| crystal | space group | method | net magnetic moment [μB per formula unit] |
|---|---|---|---|
| cerium(IV) orthosilicate | #141 | DFT-r2SCAN | 0.00 |